First-principles data

crystal	symmetry	system	method	result
RbAgThTe3	Cmcm	-	r2SCAN+rVV10	energy above the hull (EAH) 0.0 meV atom⁻¹; cohesive energy 4.16 eV/atom; density 6.40 g/cm³; formation energy E_f calculated with spin–orbit coupling (SOC) -1.180 eV/atom
Ba₂Ca₂Sb₂O	I4/mmm	positive charge carriers (holes)	HSE06 + spin-orbit coupling	maximum power factor per unit relaxation time (PF/τ) for Seebeck magnitudes ≥ 100 μV/K at 900 K 14 ×10¹⁰ W/(m K² s)
ordered MoTe₁.₅Se₀.₅	P6̄m2	for T = 300 K	r2SCAN+rVV10	phonon thermal conductivity in the a direction inside one 100 nm grain 14 W/(m·K); intragrain lattice thermal conductivity along b for a grain size of 100 nm 14 W/(m·K); lattice contribution to the thermal conductivity along c within one grain of size 100 nm 0.36 W/(m·K)
ordered AlP₀.₈Sb₀.₂	R3m	(0001) biaxial strain, ε = +1%	PET-OMAD-S (machine-learned potential)	lattice thermal conductivity at room temperature, averaged over x, y and z 25.24 W/(m·K); phonon thermal conductivity κph in the plane normal to c at room temperature 32.60 W/(m·K); average lattice thermal conductivity of the isotopically pure crystal at room temperature 25.38 W/(m·K)